Calculated properties

Crystal, Space group, Case, Method, Remark, Result
Ti2W2PtC3, "P63/mmc, #194", -, GGA-PBEsol, -, atomic volume 11 Å3/atom
SrCaAsBr, "R3m, #160", -, r²SCAN+rVV10, -, mean Bader effective charge QB of Sr 1.45 e; mean Bader effective charge QB of Ca 1.46 e; mean Bader effective charge QB of As -2.02 e; mean Bader effective charge QB of Br -0.89 e
TiZnGa, "P-6m2, #187", -, HSEsol, without LO-TO splitting, maximum zone-center phonon frequency (no LO-TO splitting) 272 cm^-1
"a-SiZrOxNy (Si:Zr = 88:12, O:N = 17:83)", -, -, r²SCAN+rVV10, a learned potential made the glass, harmonic heat capacity at 500 K 0.841 J/g·K; harmonic heat capacity at 600 K 0.900 J/g·K
B2 rhodium aluminide, -, -, r²SCAN, -, spin polarization of the current (negative for minority spin) 0.00 %; smallest principal plasma frequency 5.06 eV; intraband plasma frequency maximised over crystal directions 5.06 eV; electron mean free path–resistivity product λρ_0 17.3 10⁻¹⁶ Ω m²; minimum ρλ over the transport axes 17.3 10⁻¹⁶ Ω m²; ρλ along the worst axis 17.3 10⁻¹⁶ Ω m²
Mn2IBrCl2, R3m, -, r²SCAN+U+rVV10, -, bulk modulus B 23 GPa
TiV2Pt9, "P4/mmm, #123", -, r²SCAN with spin–orbit coupling, -, magnetocrystalline anisotropy constant 0.58 MJ/m³; MCA energy 0.32 meV per magnetic atom; spin contribution to the magnetization 0.20 T
a-HfO2–crystalline Ti3AlN4 interface, -, -, r²SCAN, a learned potential made the glass; this method failed its lab check, "Φm,eff 3.671 eV"
Bi2Cu3O8, "P21/c, #14", -, r²SCAN+U, -, average Bader volume of Bi 16.1 Å3; average Bader volume of Cu 9.4 Å3; average Bader volume of O 12.8 Å3
Hf2Ni2Be15, "R-3m, #166", -, r²SCAN, -, "bare plasma frequency ωpl 3.65 eV; rms band velocity at the Fermi level 4.25 ×10⁵ m/s; ρ0λ product 17.1 ×10⁻¹⁶ Ω m²; ωp,min 3.41 eV; max. plasma freq. 4.10 eV; resistivity × MFP along the best axis 13.7 ×10⁻¹⁶ Ω m²"
CsLi2Br3, "Immm, #71", -, r²SCAN+rVV10 shifted to the HSE06 gap, -, static refractive index n(0) 1.73; ion-clamped dielectric constant 3.01; index of refraction n for 589 nm light 1.76; static electronic birefringence 0.019; birefringence Δn at 589 nm 0.021; Abbe number Vd 38
Pd2CuSn, "I4/mmm, #139", -3% biaxial strain in the (010) plane, MACE-MPA-0 (machine-learned potential), -, lowest optical-branch frequency at the BZ center (negative for an imaginary mode) 102.2 cm^-1
CaCoNp2N4, Cmcm, -, r²SCAN, -, absolute local spin moment on Co including SOC 1.83 μ_B; absolute local spin moment on Np including SOC 2.16 μ_B; absolute local spin moment on N including SOC 0.17 μ_B; net spin moment with SOC 2.74 μB per formula unit
Sr2AgSb, Amm2, -, r²SCAN+rVV10, -, orbital-resolved DOS at EF for Sr 4d (eV⁻¹ per Sr atom) 0.13; orbital-resolved DOS at EF for Ag 4d (eV⁻¹ per Ag atom) 0.006; orbital-resolved DOS at EF for Sb 5s (eV⁻¹ per Sb atom) 0.001; orbital-resolved DOS at EF for Sb 5p (eV⁻¹ per Sb atom) 0.093
C3H4BrCdN3S, P21/c, -, r²SCAN+rVV10, -, hole effective mass along the b axis 1.5 m_0; hole effective mass along [001] 2.8 m_0
Ti4Sn2CO, "P-3m1, #164", -, r²SCAN, -, calculated electronic band gap 0.0 eV